Calculated properties

At the r²SCAN with HSE06 band edges level, indium on the strontium site in In2Sr2O5 in C2/m, #12 (remark: further charges may be stable) shows a number of unpaired spins in charge state +1 of 0.00 and a number of unpaired spins in charge state 0 of 1.
At the r²SCAN+rVV10 with HSE06 band edges level, Mn on Mg's site in Ca5MgTe6 in C2/m shows a number of unpaired spins in charge state 0 of 5.